Calculated properties

W2Mo2Si7Ge in I4mm was studied in DFT (PBEsol), where its cell volume equals 324.1 Å³ and its number of formula units Z equals 2.
Within PET-OMat-S (machine-learned potential), GaAlSb2 in R3m is found to have a volume of the conventional unit cell (hexagonal axes) of 361.6 Å³ and a number of atoms in the cell of 12.